Computed values

At the PBEsol level, 4H-Ag (P63/mmc) shows a cell volume (4 atoms) of 66.86 Å³.
At the HISS level, rhombohedral CuK2Rb3P2 (R-3m, No. 166) shows a cell volume (hexagonal axes, Z = 3) of 743.1 Å³.
At the PBEsol level, Ir4Cd3Si (Fmmm) shows a cell volume (32 atoms) of 490.6 Å³.
At the PBE level, triclinic AlIn5PSb5 (P1, No. 1) shows a cell volume (Z = 1) of 405.7 Å³.
According to HSE06+D3, triclinic Al2Te2ClI (P1, No. 1) has a cell volume (6 atoms) of 218.8 Å³.
At the SevenNet-l3i5 (machine-learned potential) level, trigonal SnNb2Sr3O9 (P-3m1, No. 164) shows a cell volume of 207.6 Å³, a number of formula units Z of 1 and a volume per atom of 13.84 Å³.
At the r2SCAN level, orthorhombic CoTi3N (Cmcm, No. 63) shows a cell volume of 252.0 Å³, a number of atoms in the cell of 20 and a volume per atom of 12.60 Å³.
At the HSE06 level, Pb3Ge7 (R3m) shows a cell volume (hexagonal axes) of 830.2 Å³ and a number of formula units Z of 3.
At the MACE-MPA-0 (machine-learned potential) level, beta-Ge3N4 shows a cell volume (Z = 2) of 177.3 Å³ and a volume per atom of 12.66 Å³.
At the HISS level, monoclinic NbTaCa4N6 (C2, No. 5) shows a cell volume of 305.5 Å³ and a number of atoms in the cell of 24.
At the optB86b-vdW level, trigonal NbSiC2 (P3m1, No. 156) shows a cell volume of 146.8 Å³ and a number of formula units Z of 3.
At the CAM-B3LYP level, Rb2AuF (Cmcm) shows a cell volume of 509.1 Å³, a number of atoms in the cell of 16 and a volume per atom of 31.82 Å³.